Calculated properties

compound  symmetry  system  theory  result
Ni3YZn2  P6/mmm  on the lattice of YNi3Cu2  HSE06  net magnetic moment μ 0.00 μB per atom
AuNi3Sc4  R-3m  -  r2SCAN  reflectance at 450 nm 36 %; reflectance at 550 nm 34 %; reflectance at 633 nm 39 %; reflectance at 650 nm 41 %
In5Sc4Y  P4/mmm  -  r2SCAN  ρλ figure of merit along the worst transport axis 28.0 ×10⁻¹⁶ Ω m²
Ce3Na4S8Tl  R-3m  -  r2SCAN  net magnetic moment μ 0.05 μB per atom